Simulation summary

formula  space group  theory  root-mean-square Fermi speed ⟨v_F²⟩^(1/2) [10⁵ m/s]
Sc3CaO4  Pm-3m  r²SCAN  7.03
FeTc2Ge  Fm-3m  r²SCAN  4.02